First-principles data

Within r2SCAN+SOC, orthorhombic Cu2ZnSiSe4 (No. 31) (remark: The undoped crystal's own electrons and holes change the coefficient by 10 μV/K or more up to 10¹⁸ per cm³ at 900 K, and the second set's often at heavier doping and lower temperature too. Those values hang on the gap, and on giving electrons and holes the same relaxation time. r2SCAN usually makes a gap too narrow. HSE06 gives these bands a gap of 1.64 eV) is found to have an intrinsic Saa(600 K) of -374 uV/K, an intrinsic Saa(900 K) of -297 uV/K, a Seebeck tensor component Sbb at 600 K without doping of -691 uV/K, a Seebeck tensor component Sbb at 900 K without doping of -476 uV/K, an undoped c-axis Seebeck coefficient at 600 K of -651 uV/K and an undoped c-axis Seebeck coefficient at 900 K of -428 uV/K.

orthorhombic ScInCdAl (No. 47) was studied in DFT-HSE06, where its lowest zone-centre optic mode frequency (negative when imaginary) equals 83.90 cm-1.

orthorhombic FrLiSO4 (No. 62) was studied in DFT-r2SCAN, where its nearest-neighbour S–O distance equals 1.47 Å, its nearest-neighbour Li–O distance equals 1.90 Å and its nearest-neighbour Fr–O distance equals 3.28 Å.

Within r2SCAN+U+rVV10, Co2MnO6 (Cmce) is found to have a mh* along b of 1.4 m₀, a hole eff. mass (c direction) of 1.4 m₀ and a hole mass along the a-axis of 4.9 m₀.

Within DFT-r2SCAN, amorphous SiO2/largely crystalline HfO2 with a mixed oxide layer of 75% Sn and 25% Ca (remark: a learned potential made the glass) is found to have a threshold-voltage change (ΔVTH) of -0.205 V, a thickness gain of 2.575 Å and an excess energy per cation over the crystalline oxide of 0.372 eV.

Within r2SCAN+rVV10 and r2SCAN, MoTeS (R3m) (remark: signs depend on the cell's orientation) is found to have a d15 coefficient of -6.6 pC/N, a d22 coefficient of -4.8 pC/N, a d31 coefficient of 0.4 pC/N and a d33 coefficient of -11.4 pC/N.

Within DFT-r2SCAN, tetragonal Ti5NbAl4 (No. 123) is found to have a resistivity–mean free path product along the worst axis of 118 ×10⁻¹⁶ Ω m² and a current spin polarization of -2 %.

Within DFT-r2SCAN, orthorhombic BaPt (No. 63) is found to have a formation enthalpy of -0.8 eV per atom.